DFT-r2SCAN gives Sc3SiC [Cmcm] an on-site magnetic moment m_Si of -0.04 μB.

r²SCAN+U predicts that NaNiF4 [P21/c] has an on-site magnetic moment m_Ni of 0.97 μB.

DFT-r2SCAN predicts that AlV₆As [Pm-3] has an on-site magnetic moment m_V of 0.16 μB.

DFT-r2SCAN gives Pt₆Rh₂Nb [C2/m] an on-site magnetic moment m_Nb of -0.05 μB and an on-site magnetic moment m_Rh of 0.28 μB.

DFT-r2SCAN gives CmF₃ [P6₃/mmc] a μCm of 6.47 μB.

DFT-r2SCAN gives Al₈Mn₄Eu [I4/mmm] an on-site magnetic moment m_Eu of -6.73 μB and an on-site magnetic moment m_Mn of 3.00 μB.

r²SCAN+rVV10 gives NpSrLi₂Cl₈ [P2/m] an on-site magnetic moment m_Np of 2.84 μB.

r²SCAN+U+rVV10 predicts that CuMn3O8 [R-3m] has an on-site magnetic moment m_Cu of -0.46 μB and an on-site magnetic moment m_Mn of 2.67 μB.